First-principles data

PBEsol gives FeNi₆Ge in P4/mmm, No. 123 a unit-cell volume of 86.41 Å³ and a number of atoms in the cell of 8.
r2SCAN predicts that K2NbMo7S16 in P1 has a unit cell volume (26 atoms) of 609.7 Å³ and a volume per atom of 23.45 Å³.
rVV10 predicts that Sn₄Ge₄Se₇Te in Pm, No. 6 has a volume of the unit cell of 442.6 Å³ and a number of formula units Z of 1.
optB88-vdW predicts that Hg₆SSe₂Te₃ in P3m1, No. 156 has a volume of the unit cell (Z = 1) of 403.5 Å³.
r2SCAN predicts that FeRhIrPt in Pmmm, No. 47 has a unit-cell volume of 55.76 Å³ and a number of atoms in the cell of 4.
r2SCAN gives Ca₆AlGaO₂ in Fm3̄m, No. 225 a volume of the unit cell of 888.6 Å³ and a number of formula units Z of 4.
r2SCAN gives YMn₂GeC in Cmcm, No. 63 a volume of the conventional unit cell of 300.6 Å³ and a number of formula units Z of 4.
r2SCAN predicts that B2 HfRu in Pm3̄m, No. 221 has a volume of the unit cell (Z = 1) of 33.72 Å³.